GaSe:Zn ([Zn] = 10^18 cm⁻³, growth temperature 800 °C, anion share 1) / VASP (PBEsol with hybrid band edges) / log₁₀ of the valence-band hole concentration in cm⁻³: 15.80 / acceptor binding energy: 0.239 eV / common logarithm of the solubility per cubic centimeter: 17.69 / supersaturation in energy terms: 0.117 eV